formula	theory	electron barrier from the first layer into the second [eV]	hole barrier from the first layer into the second [eV]	computed first layer's gap [eV]	computed second layer's gap [eV]
interface of In0.125Al0.1875Ga0.6875Sb with InAs, (110) orientation, at the in-plane lattice constant of InAs	HSE06 + spin-orbit coupling	-1.067	0.617	0.749	0.300
InAs/InAs0.3125P0.4375Sb0.25 on InAs(001)	HSE06 + spin-orbit coupling	0.239	-0.121	0.300	0.418
interface of Si0.5Ge0.4375Sn0.0625 with SiGe (78.125% Ge), (001) orientation, at the in-plane lattice constant of Si0.25Ge0.75	HSE06 + spin-orbit coupling	0.204	-0.161	0.896	0.938
InAs0.5625P0.4375/InAs on InAs(110)	HSE06 + spin-orbit coupling	-0.122	-0.126	0.548	0.300
interface of AlSb with In0.3125Ga0.6875As0.4375Sb0.5625, (001) orientation, at the in-plane lattice constant of InAs	HSE06 + spin-orbit coupling	-0.892	-0.225	1.419	0.302
interface of Hg0.375Zn0.625S0.5625Te0.4375 with Zn0.5Cd0.5S0.1875Se0.8125, (001) orientation, at the in-plane lattice constant of GaAs	HSE06 + spin-orbit coupling	0.064	0.783	0.973	1.820
interface of Al0.75Ga0.25As0.25Sb0.75 with AlSb, (001) orientation, at the in-plane lattice constant of GaSb	HSE06 + spin-orbit coupling	0.108	0.035	1.313	1.456
interface of SiGe (25% Ge) with SiGe (81.25% Ge), (001) orientation, at the in-plane lattice constant of Si0.25Ge0.75	HSE06 + spin-orbit coupling	0.566	-0.338	0.704	0.932